CrIr2Mn [P4/mmm, #123] by DFT-r2SCAN → formation energy from the elements -0.37 eV atom⁻¹
HfMn2Ta [P4/mmm, #123], zirconium substituting for hafnium (ZrHf), 1 in every 8 substituted by PBEsol+DMFT → maximum long-time d-shell magnetic moment in the paramagnetic phase 0.294 μ_B, maximum equal-time d-shell moment 1.853 μ_B
Ga3InRh4 [I4/mmm, #139] by DFT-r2SCAN → Rh 4d projected DOS at the Fermi level (states/eV per Rh atom) 0.44, In 5s projected DOS at the Fermi level (states/eV per In atom) 0.029, In 5p projected DOS at the Fermi level (states/eV per In atom) 0.17, Ga 4s projected DOS at the Fermi level (states/eV per Ga atom) 0.047, Ga 4p projected DOS at the Fermi level (states/eV per Ga atom) 0.15
Co8RhS8 [Fm-3m, #225] by DFT-r2SCAN → cell volume per atom 14.0 Å³ per atom
BaGa2Se4 [Cccm, #66], vacancy on the gallium sublattice (VGa), in the growth regime where the defect forms most readily by r2SCAN+rVV10 with HSE06 band edges → charge-state -3 formation energy (E_F at the VB maximum) 7.42 eV
ScC [Pnma] by r2SCAN, from the Fermi surface → directionally averaged Drude plasma energy 1.86 eV
Al2GaIn2NO6 [P6_3mc, #186] by DFT-r2SCAN → formation energy from the elements -2.21 eV atom⁻¹
LiN7P4 [Pmn2_1, #31] by r2SCAN shifted to the HSE06 gap → n_∞ 1.92, optical permittivity ε_opt 3.69, n(589 nm) 1.95, optical birefringence (λ → ∞) 0.034, birefringence (λ = 589 nm) 0.036, constringence 46
Ag2AlF7Zn weberite, negative charge carriers (e⁻) by r2SCAN + spin-orbit coupling → S at carrier concentration 1e+18 cm⁻³ and T = 900 K -557 μV K⁻¹, S at carrier concentration 1e+19 cm⁻³ and T = 900 K -360 μV K⁻¹, S at carrier concentration 1e+20 cm⁻³ and T = 900 K -174 μV K⁻¹
Ca2Ni3GaSi4 [P-4m2] by DFT-r2SCAN → ħω_p (intraband, unscreened) 5.02 eV, lowest of the three principal unscreened plasma energies 3.77 eV, lowest plasmon energy ħω_pl 16.33 eV, localised surface plasmon Q factor (−ε_1/ε_2) for 633 nm light 0.17, total solar absorptance of an opaque surface 41 %, fraction of daylight transmitted by a 10-nm-thick film 38 %
Na4U3NpN8 [R-3m] by DFT-r2SCAN → single-crystal elastic constant C11 293 GPa, single-crystal elastic constant C12 124 GPa, single-crystal elastic constant C13 26.4 GPa, single-crystal elastic constant C33 103 GPa, single-crystal elastic constant C44 26.1 GPa, single-crystal elastic constant C14 15.9 GPa
Pb15S48V [P1, #1] by r2SCAN+rVV10 → formation energy from the elements -0.26 eV atom⁻¹